Simulation summary

HSE06 + SOC predicts that free holes in stannite-type Cu₂ZnSiTe₄ has a Seebeck coefficient S at T = 900 K and doping concentration 1e+18 cm⁻³ of 500 μV/K, a Seebeck coefficient S at T = 900 K and doping concentration 1e+19 cm⁻³ of 394 μV/K, a Seebeck coefficient S at T = 900 K and doping concentration 1e+20 cm⁻³ of 212 μV/K and a Seebeck coefficient S at T = 900 K and doping concentration 1e+21 cm⁻³ of 90 μV/K.
DFT (PBEsol) gives monoclinic PbCdSSe (C2/m) an atomic volume of 23.9 Å³ per atom.
r2SCAN meta-GGA predicts that amorphous Si59Al41 oxide (remark: a learned potential made the glass) has a formation energy E_f of -2.962 eV atom⁻¹.
SevenNet-0 (machine-learned potential) predicts that monoclinic ordered AuAlSe₀.₅Te₁.₅ (C2) has an arithmetic mean of the Voigt and Reuss shear moduli of 10.89 GPa, a Young's modulus E in the Hill approximation of 30.39 GPa, a VRH Poisson's ratio of 0.396, a v_L (polycrystal) of 3.143 km/s, a transverse acoustic velocity v_T in polycrystalline form of 1.306 km/s and a Θ_D (elastic) of 142.2 K.
r2SCAN meta-GGA gives cubic MnCo (Pm3̄m) an atomic volume of 11.5 Å³ per atom.
r2SCAN+U predicts that NiGeF6 (P-31c) (at 300 K) has an intragrain lattice thermal conductivity along a for a grain size of 100 nm of 5.2 W/mK, a κ_L along b in a single 100 nm grain of 5.2 W/mK and a single-grain lattice thermal conductivity κ_l (c axis, 100 nm grain) of 7.4 W/mK.
r2SCAN+rVV10 predicts that rhombohedral FrTlH (R3̄m) has a formation energy of -0.16 eV atom⁻¹.
r2SCAN meta-GGA gives monoclinic BaYGaTaN₃ (P2₁/m) a total magnetic moment per atom of 0.00 μB per atom.